Simulation summary

According to r²SCAN+rVV10, Rb3Cl2F in No. 71 has an electric field gradient Vzz at Cl of 0.76 ×10²¹ V/m², an electric field gradient asymmetry η at the chlorine nucleus of 0.28, an absolute value of the nuclear quadrupole coupling constant of chlorine of 1.49 MHz, a highest NQR transition frequency for Cl of 0.757 MHz, an electric field gradient Vzz at F of 1.09 ×10²¹ V/m² and an electric field gradient asymmetry η at the fluorine nucleus of 0.52.
At the DFT (r2SCAN) level, Sc4GaTe in No. 62 shows an electric field gradient Vzz at Ga of -4.88 ×10²¹ V/m², an electric field gradient asymmetry η at the gallium nucleus of 0.91, an absolute value of the nuclear quadrupole coupling constant of gallium of 20.2 MHz, a highest NQR transition frequency for Ga of 11.4 MHz, an electric field gradient Vzz at Te of 2.49 ×10²¹ V/m² and an electric field gradient asymmetry η at the tellurium nucleus of 0.85.
According to r²SCAN+U, Sr2MnTaO6 in C2/m has an electric field gradient Vzz at Ta of -2.75 ×10²¹ V/m², an electric field gradient asymmetry η at the tantalum nucleus of 0.20, an absolute value of the nuclear quadrupole coupling constant of tantalum of 211 MHz and a highest NQR transition frequency for Ta of 44.9 MHz.
At the DFT (r2SCAN) level, LaInGaSn in Pmmm shows an electric field gradient Vzz at Sn of 17.4 ×10²¹ V/m² and an electric field gradient asymmetry η at the tin nucleus of 0.05.